Crystal, Symmetry, Method, Result
Cd4HgSe2Te3, R3m, GAM, unit cell volume (hexagonal axes) 1076 Å³; number of formula units Z 3; volume per atom 35.87 Å³
CuSr2O2Br, "R-3m, no. 166", DFT-PBEsol, unit cell volume (hexagonal axes) 390.4 Å³; number of formula units Z 3
Sc2AuSi, Amm2, DFT (r2SCAN), unit cell volume 156.6 Å³; number of formula units Z 2; volume per atom 19.58 Å³
ScHfCo2, Fm-3m, DFT-PBE, unit cell volume (Z = 4) 248.4 Å³; volume per atom 15.53 Å³
Pd2PtFe3, "P4/mmm, no. 123", EAM (force field), unit cell volume (6 atoms) 78.98 Å³
Cs3AsS3, "R3m, no. 160", PET-MAD-S 1.6+D3(BJ) (machine-learned potential), unit cell volume (hexagonal axes) 718.4 Å³; number of formula units Z 3
Al2PAs, Cm, DFT-PBEsol, unit cell volume 172.9 Å³; number of atoms in the cell 8; volume per atom 21.61 Å³
Cd3B2Si3C2, "P-6m2, no. 187", PET-OMAD-S (machine-learned potential), unit cell volume (Z = 1) 141.9 Å³